Simulation summary

crystal  space group  theory  result  experimental value
C28H32CdN2O4P2S4  P-1, triclinic  r²SCAN+rVV10  modulus of rigidity 5.0 GPa; Young's modulus 13.0 GPa; Poisson ratio 0.30; ρ_calc 1.62 g/cm3; K 8.1 GPa; AU 4.1  -
GdPd3  Pm-3m, cubic  r²SCAN  modulus of rigidity 57 GPa; Young's modulus 150 GPa  -
YCu2Al5  Immm  r²SCAN  modulus of rigidity 66.8 GPa; Young's modulus 164 GPa; Poisson ratio 0.23; ρ_calc 4.37 g/cm3; K 101 GPa; AU 0.02  -
AgCr3O8  C2/m  r²SCAN+U  modulus of rigidity 29.2 GPa; Young's modulus 74.2 GPa; Poisson ratio 0.27; ρ_calc 4.07 g/cm3; K 42.1 GPa; AU 1.5  -
MgGa2Te4  I-42m, tetragonal  r²SCAN+rVV10  modulus of rigidity 16.6 GPa; Young's modulus 42.7 GPa; Poisson ratio 0.29; ρ_calc 5.05 g/cm3; K 33.0 GPa; AU 1.5  -
La4ZnIn2  R-3m, rhombohedral  r²SCAN  modulus of rigidity 13.8 GPa; Young's modulus 37.1 GPa; Poisson ratio 0.34; ρ_calc 6.09 g/cm3; K 39.9 GPa; AU 0.36  -
ScNiGa  Pnma, orthorhombic  r²SCAN  modulus of rigidity 31 GPa; Young's modulus 86 GPa  -
SrAg2RhF8  P2/m, monoclinic  r²SCAN  modulus of rigidity 20.0 GPa; Young's modulus 53.7 GPa; Poisson ratio 0.34; ρ_calc 5.44 g/cm3; K 52.2 GPa; AU 0.62  -
Ba3Pt2  R-3m, rhombohedral  r²SCAN+rVV10  modulus of rigidity 6.0 GPa; Young's modulus 16.3 GPa; Poisson ratio 0.36; ρ_calc 6.70 g/cm3; K 19.4 GPa; AU 5.1  -
MnRh4Zn5  C2/m, monoclinic  r²SCAN  modulus of rigidity 65.3 GPa; Young's modulus 174 GPa; Poisson ratio 0.33; ρ_calc 9.77 g/cm3; K 170 GPa; AU 2.1  -
Nb2AuC  R-3m, rhombohedral  r²SCAN  modulus of rigidity 88.5 GPa; Young's modulus 232 GPa; Poisson ratio 0.31; ρ_calc 10.9 g/cm3; K 200 GPa; AU 0.71  -
MgSn3Sb4  Pm-3m, cubic  r²SCAN  modulus of rigidity 20 GPa; Young's modulus 54 GPa  -
AgZnInSe3  Cm, monoclinic  r²SCAN+rVV10  modulus of rigidity 17.0 GPa; Young's modulus 46.4 GPa; Poisson ratio 0.37; ρ_calc 5.64 g/cm3; K 58.0 GPa; AU 1.1  -
Cu3AsS4  Pmn21  r²SCAN  modulus of rigidity 36.9 GPa; Young's modulus 96.3 GPa; Poisson ratio 0.30; ρ_calc 4.52 g/cm3; K 81.3 GPa; AU 0.29  density = 4.463 g/cm³ (enargite, 299 K); Cu3AsS4 (phase not stated): shear modulus = 47.5 GPa (298 K, ultrasound), Young's modulus = 132 GPa (298 K)
NaAu(SO4)2  P21/c  r²SCAN  modulus of rigidity 14.1 GPa; Young's modulus 36.0 GPa; Poisson ratio 0.28; ρ_calc 4.16 g/cm3; K 24.3 GPa; AU 2.5  -
Mg3MnVO5  Cm, monoclinic  r²SCAN+U  modulus of rigidity 112 GPa; Young's modulus 275 GPa  -
Sc2PdCu2  I4/mmm, tetragonal  r²SCAN  modulus of rigidity 44.6 GPa; Young's modulus 119 GPa; Poisson ratio 0.33; ρ_calc 6.68 g/cm3; K 116 GPa; AU 0.48  -
Ca5Y3S8  R-3m, rhombohedral  r²SCAN  modulus of rigidity 50.1 GPa; Young's modulus 123 GPa  -
Mn3GaC  Pm-3m, cubic  r²SCAN  modulus of rigidity 69.1 GPa; Young's modulus 173 GPa; Poisson ratio 0.25; ρ_calc 6.50 g/cm3; K 115 GPa; AU 0.62  -
Sr2Mg15Zn2  R-3m, rhombohedral  r²SCAN  modulus of rigidity 21.5 GPa; Young's modulus 53.5 GPa; Poisson ratio 0.25; ρ_calc 2.38 g/cm3; K 35.0 GPa; AU 0.24  -
Sc2Zn3Al  P6_3/mmc, hexagonal  r²SCAN  modulus of rigidity 64.5 GPa; Young's modulus 157 GPa; Poisson ratio 0.22; ρ_calc 5.15 g/cm3; K 92.3 GPa; AU 0.01  -
Ba2Mn2S5  P4/mmm  r²SCAN  modulus of rigidity 18.6 GPa; Young's modulus 50.0 GPa; Poisson ratio 0.35; ρ_calc 4.17 g/cm3; K 51.5 GPa; AU 1.9  -
Ge  -  r²SCAN+rVV10  modulus of rigidity 55 GPa; Young's modulus 133 GPa  shear modulus = 54.8 GPa, Young's modulus = 131.9 GPa (298 K)
Na2WOF6  Cm, monoclinic  r²SCAN+U+rVV10  modulus of rigidity 11 GPa; Young's modulus 30 GPa  -